Computed values

r²SCAN run on CrCa3N3 (Cmcm, orthorhombic) finished: cell volume (Z = 4) = 431.5 Å³
PBEsol run on NiNbHf2Si4 (Pm, monoclinic) finished: cell volume = 123.6 Å³, number of atoms in the cell = 8
r²SCAN run on Al2Ga4Cu6Ta (Immm, orthorhombic) finished: cell volume (26 atoms) = 351.3 Å³, volume per atom = 13.51 Å³
r²SCAN run on Al3MnTiHf2 (P6mm, hexagonal) (remark: doubtful) finished: cell volume = 121.0 Å³, number of atoms in the cell = 7
r²SCAN run on Sn(TeO3)2 (Pa-3) finished: cell volume (36 atoms) = 616.7 Å³, volume per atom = 17.13 Å³
PET-OMat-S (machine-learned potential) run on SnZn3Pd3Ge (Pm, monoclinic) finished: cell volume (Z = 1) = 128.9 Å³
r2SCAN+U run on Cr3MnCu2O8 (R-3m, rhombohedral) finished: cell volume (hexagonal axes, 42 atoms) = 433.0 Å³
PBEsol run on tetragonal SiS2 finished: cell volume (Z = 4) = 259.8 Å³
r²SCAN run on TiRh2MnTe2 (I-42d, tetragonal) finished: cell volume = 466.1 Å³, number of atoms in the cell = 24
PET-MAD-S 1.6 (machine-learned potential) run on MgZnSeTe (P3m1, trigonal) finished: cell volume = 111.2 Å³, number of formula units Z = 1
GFN1-xTB (tight binding) run on WSe3 (P4/nmm, tetragonal) (remark: doubtful: it relaxed to a cell whose proportions differ from the given one's by over 8%) finished: cell volume (Z = 2) = 251.1 Å³
PBEsol run on Mo3Ag (Pm-3m) finished: cell volume (4 atoms) = 61.42 Å³, volume per atom = 15.35 Å³